RbSnSbSe3 (P21/m) was studied in r2SCAN+rVV10, where its electric field gradient Vzz at Rb equals -3.64 ×10²¹ V/m², its ηQ(Rb) equals 0.47, its magnitude of e²qQ/h at the Rb site equals 11.7 MHz, its frequency of the uppermost Rb NQR line equals 6.09 MHz, its electric field gradient Vzz at Sn equals -11.1 ×10²¹ V/m² and its ηQ(Sn) equals 0.06.
intermetallic Ca2Rh2Zn15 (R-3m, rhombohedral) was studied in DFT-r2SCAN, where its absorptive part of the interband relative permittivity at 0.5 eV equals 127, its absorptive part of the interband relative permittivity at 0.75 eV equals 93, its absorptive part of the interband relative permittivity at 1 eV equals 61, its absorptive part of the interband relative permittivity at 1.25 eV equals 42, its absorptive part of the interband relative permittivity at 1.5 eV equals 29 and its absorptive part of the interband relative permittivity at 2 eV equals 19.
ScHfPTe (R3m) was studied in DFT-r2SCAN, where its B0 equals 95 GPa.
Within DFT-PBEsol, a neutral Tb vacancy (V_Tb) in intermetallic TbNi4Au (F-43m, cubic) (24-atom simulation cell, with respect to the elemental phases) is found to have a formation energy E_f of 5.58 eV.
NaAgB2F8 (R-3, rhombohedral) was studied in DFT-r2SCAN, where its formation energy per atom equals -2.83 eV per atom.
Within r2SCAN+rVV10 with HSE06 band edges, Fm-3m HoS(100) on Fm-3m HfO2(110) (remark: this method failed a lab check: a barrier's change between two metals on one substrate; 4f levels left out) is found to have an n-type barrier height of 0.55 eV and a p-type barrier height of 4.88 eV.
Within r2SCAN and r2SCAN+rVV10, the lithium barium antimonide LiBaSb (P6_3/mmc, hexagonal) is found to have a static k value of 19.3.
The (20-1) surface of calcium copper germanide Ca2CuGe2 (C2/m, monoclinic) (Ca termination above CaGe) was studied in DFT-r2SCAN, where its vacuum work function equals 2.74 eV.
CrRuP (Pnma) was studied in DFT-r2SCAN, where its valence-band separation Ev1 − Ev2 within the VBM spin channel equals 0.29 eV.
Within evGW0@r2SCAN, the rubidium bromide RbBr3 (P-1, triclinic) is found to have a theoretical minimum direct band gap of 4.318 eV.
Within LDA (VWN), SnTi4C2Se (P-6m2, hexagonal) is found to have a D(E) averaged from about 0.2 eV below to about 0.2 eV above EF of 0.459 states/eV per atom.
Within DFT-r2SCAN, double perovskite InBa2SbO6 is found to have a formation energy per atom of -2.41 eV per atom.